{"formula": "magnesium cadmium selenide Mg4CdSe5", "sg": "P3m1, trigonal", "xc": "r²SCAN", "refractive index n⊥ for polarisation normal to c": 2.141, "n (E ∥ c)": 2.149}
{"formula": "SrCaMgAsP", "sg": "Cmc2_1, orthorhombic", "xc": "r²SCAN", "refractive index na (E ∥ a)": 2.712, "index of refraction for b-polarized light": 2.686, "n (E ∥ c)": 2.728}
{"formula": "SrCaGe2N4", "sg": "I-4, tetragonal", "xc": "r²SCAN", "refractive index n⊥ for polarisation normal to c": 2.321, "n (E ∥ c)": 2.229}
{"formula": "NaAlO2", "sg": "Pna21", "xc": "r²SCAN", "refractive index na (E ∥ a)": 1.585, "index of refraction for b-polarized light": 1.570, "n (E ∥ c)": 1.582, "lab value": "refractive index 1.566 (at 589 nm)"}
{"formula": "hexagonal BiPO4", "sg": "P3121", "xc": "r²SCAN", "refractive index n⊥ for polarisation normal to c": 1.815, "n (E ∥ c)": 1.905}
{"formula": "chalcopyrite NaPN2", "sg": "I-42d", "xc": "r²SCAN", "refractive index n⊥ for polarisation normal to c": 1.950, "n (E ∥ c)": 1.935}
{"formula": "SrB2Se6", "sg": "Cmc2_1, orthorhombic", "xc": "r²SCAN", "refractive index na (E ∥ a)": 2.594, "index of refraction for b-polarized light": 2.317, "n (E ∥ c)": 2.205}
{"formula": "Cu3VTe3Se", "sg": "R3m", "xc": "r²SCAN", "refractive index n⊥ for polarisation normal to c": 3.124, "n (E ∥ c)": 3.032}
{"formula": "strontium gallium oxide SrGa2O4", "sg": "Ama2, orthorhombic", "xc": "r²SCAN", "refractive index na (E ∥ a)": 1.757, "index of refraction for b-polarized light": 1.775, "n (E ∥ c)": 1.789}
{"formula": "ZnSnAsP", "sg": "Cc, monoclinic", "xc": "r²SCAN", "index of refraction (polarization at polar angle 49° from z, azimuth 0° from x)": 3.415, "index of refraction for b-polarized light": 3.450, "index of refraction (polarization at polar angle 41° from z, azimuth 180° from x)": 3.493}
{"formula": "Se2S", "sg": "P1, triclinic", "xc": "r²SCAN", "index of refraction (polarization at polar angle 42° from z, azimuth −2° from x)": 2.099, "index of refraction (polarization at polar angle 88° from z, azimuth −94° from x)": 2.279, "index of refraction (polarization at polar angle 48° from z, azimuth 175° from x)": 2.892}
{"formula": "calcium titanium tin oxide CaTi2SnO6", "sg": "Amm2, orthorhombic", "xc": "r²SCAN", "refractive index na (E ∥ a)": 2.263, "index of refraction for b-polarized light": 2.283, "n (E ∥ c)": 2.207}
{"formula": "POF", "sg": "P2_1, monoclinic", "xc": "r2SCAN and r2SCAN+rVV10", "index of refraction (polarization at polar angle 86° from z, azimuth 0° from x)": 1.506, "index of refraction (polarization at polar angle 4° from z, azimuth 180° from x)": 1.661, "index of refraction for b-polarized light": 1.743}
{"formula": "NaSnP", "sg": "P63mc", "xc": "r2SCAN and r2SCAN+rVV10", "refractive index n⊥ for polarisation normal to c": 3.189, "n (E ∥ c)": 2.581}
{"formula": "Nd3CuSnS7", "sg": "P63", "xc": "r²SCAN", "refractive index n⊥ for polarisation normal to c": 2.669, "n (E ∥ c)": 2.614}
{"formula": "Na5Tb4Si4O16F", "sg": "I-4, tetragonal", "xc": "r²SCAN", "refractive index n⊥ for polarisation normal to c": 1.721, "n (E ∥ c)": 1.734}
{"formula": "magnesium aluminum titanium oxide MgAl2TiO6", "sg": "R3, rhombohedral", "xc": "r²SCAN", "refractive index n⊥ for polarisation normal to c": 1.992, "n (E ∥ c)": 1.921}
{"formula": "MgZn2S3", "sg": "Cmc21", "xc": "r²SCAN", "refractive index na (E ∥ a)": 2.175, "index of refraction for b-polarized light": 2.175, "n (E ∥ c)": 2.200}
{"formula": "hexagonal KLiSO4", "xc": "r²SCAN", "refractive index n⊥ for polarisation normal to c": 1.478, "n (E ∥ c)": 1.480, "lab value": "refractive index 1.4703 (hexagonal, at 656.3 nm, in the basal plane), refractive index 1.4697 (hexagonal, at 656.3 nm, along c)"}
{"formula": "Li2ZnGeO4", "sg": "Pmn2_1, orthorhombic", "xc": "r²SCAN", "refractive index na (E ∥ a)": 1.794, "index of refraction for b-polarized light": 1.713, "n (E ∥ c)": 1.775}